compound  symmetry  case  theory  result
MoCu  P4/mmm  -  DFT (PBEsol)  lowest ω$_{opt}$(Γ) (< 0 if imaginary) 166.6 cm^-1; average linear CTE at 300 K 8.913 ×10⁻⁶ K⁻¹; macroscopic Grüneisen parameter at 300 K 1.988; C$_p$ at 300 K 48.54 J/(mol K); entropy at 298.15 K 62.44 J/(mol K)
LiVPtZn  F-43m  on the lattice of LiNbPtZn  PBEsol+DMFT  Sommerfeld coefficient γ 0.536 mJ/(mol K²)
LaPd$_3$Al$_2$ intermetallic  #191  -  DFT (r2SCAN)  E_above_hull 15 meV atom⁻¹; cohesion energy 4.80 eV atom⁻¹; electronic density of states at the Fermi level N(E$_F$) 0.50 per eV per atom; bare Sommerfeld coefficient 7.02 mJ/(mol K²); calculated density 7.75 g/cc
copper titanium phosphide (Cu$_2$TiP$_2$)  #164  -  DFT (PBEsol)  lowest ω$_{opt}$(Γ) (< 0 if imaginary) 124.3 cm^-1; average linear CTE at 300 K 11.62 ×10⁻⁶ K⁻¹; macroscopic Grüneisen parameter at 300 K 1.895; C$_p$ at 300 K 114.60 J/(mol K); entropy at 298.15 K 139.75 J/(mol K)
NbAg$_4$ intermetallic  #87  (001)-plane biaxial strain: -1%  PBEsol+DMFT  Sommerfeld coefficient γ 17.465 mJ/(mol K²)
TiRuB  Pbam  -  DFT (r2SCAN)  E_above_hull 9 meV atom⁻¹; cohesion energy 6.56 eV atom⁻¹; electronic density of states at the Fermi level N(E$_F$) 0.28 per eV per atom; bare Sommerfeld coefficient 1.98 mJ/(mol K²); calculated density 7.73 g/cc
Au$_4$InGeSb$_2$  #69  -  DFT (r2SCAN)  E_above_hull 91 meV atom⁻¹; cohesion energy 3.14 eV atom⁻¹; electronic density of states at the Fermi level N(E$_F$) 0.48 per eV per atom; bare Sommerfeld coefficient 9.04 mJ/(mol K²); calculated density 11.37 g/cc; E$_{form}$ (SOC) -0.009 eV atom⁻¹
SrRh6SiSb3  P-6m2  -  DFT (r2SCAN)  E_above_hull 0.0 meV atom⁻¹; cohesion energy 4.94 eV atom⁻¹; electronic density of states at the Fermi level N(E$_F$) 0.36 per eV per atom; bare Sommerfeld coefficient 9.3 mJ/(mol K²); calculated density 9.54 g/cc; E$_{form}$ (SOC) -0.687 eV atom⁻¹
PdAu$_2$ intermetallic  #12  ε_[010] = -3.6%, uniaxial  PBEsol+DMFT  Sommerfeld coefficient γ 1.950 mJ/(mol K²)
Ti$_3$Rh$_2$Cu intermetallic  #65  -  DFT (r2SCAN)  E_above_hull 42 meV atom⁻¹; cohesion energy 5.37 eV atom⁻¹; electronic density of states at the Fermi level N(E$_F$) 0.72 per eV per atom; bare Sommerfeld coefficient 10.14 mJ/(mol K²); calculated density 7.84 g/cc
L12 NiPt$_3$  -  -  PBEsol+DMFT  Sommerfeld coefficient γ 27.672 mJ/(mol K²)
hafnium cobalt arsenide (Hf$_2$CoAs)  #11  -  PBEsol+DMFT at 600 K with a fixed double counting  magnetic-ion character at the poorer band edge in DMFT, set to 0 if gapless or if a wide band determines the gap 0.00 %; electronic heat capacity coefficient by DMFT 6.60 mJ/(mol K²)